DFT results

* TaRu₅Si₄ (P4/mmm): r²SCAN volume of the conventional unit cell 129.9 Å³, number of formula units Z 1
* LaIr₂Al₂ (P4/nmm): r²SCAN volume of the conventional unit cell 188.9 Å³, number of formula units Z 2, volume per atom 18.89 Å³
* L12 ZrRh₃: r²SCAN+rVV10 volume of the conventional unit cell 60.41 Å³, number of formula units Z 1
* InGa₅Sb₆ (P31m): r²SCAN volume of the conventional unit cell (12 atoms) 357.6 Å³, volume per atom 29.80 Å³
* MgCdS₂ (R3m): PET-OMAD-S (machine-learned potential) volume of the conventional unit cell (hexagonal axes) 283.5 Å³, number of formula units Z 3
* Cd₄HgSe₂Te₃ (R3m): PET-MAD-S 1.6+D3(BJ) (machine-learned potential) volume of the conventional unit cell (hexagonal axes, 30 atoms) 964.3 Å³
* PdNiSi₂ (Pmn2₁): GGA-PBE volume of the conventional unit cell (Z = 2) 109.7 Å³
* Hf3NbCo2 (P4/mmm): r²SCAN volume of the conventional unit cell 101.1 Å³, number of atoms in the cell 6, volume per atom 16.86 Å³
* Rb₃LiSb₄O₁₂ (P3): r²SCAN volume of the conventional unit cell (20 atoms) 331.0 Å³
* BaSrZrTiO₆ (F4̄3m): r²SCAN volume of the conventional unit cell 537.3 Å³, number of formula units Z 4, volume per atom 13.43 Å³
* LaRuSn (P4/nmm): GGA-PBEsol volume of the conventional unit cell (6 atoms) 146.2 Å³, volume per atom 24.37 Å³
* KCd2InTe2Se2 (Fmm2): r²SCANh volume of the conventional unit cell 1083 Å³, number of atoms in the cell 32